DFT results

Crystal, Space group, Theory, Remark, ΔE_f [eV/atom]
Mo3CaP, #166, r2SCAN, -, -0.41
CoPS3, C2/m, revPBE, it relaxed far from the starting structure, -0.18
ZrPb2O2Se2, #139, HSE06, -, -1.63
PaCo2Ba2O6, #166, r2SCAN+U, -, -2.62
InLiRbCsH6, #156, r2SCAN+SOC, -, -0.20
Ni9NbSi2, #123, r2SCAN, -, -0.36
PbVO3Cl, Pnma, vdW-DF2, -, -2.19
Ti4AuAsO2, P-6m2, MS1, -, -1.52